Computed values

According to HSE06+SOC, monoclinic S6Sc3Y (P2_1/m, no. 11) has an electrical conductivity per relaxation time σ/τ of the undoped material at 900 K of 0.00034 ×10¹⁸ per Ω m s.